First-principles data

Ge2Te5 (C2/m) by r2SCAN -> volume 33.4 Å³/atom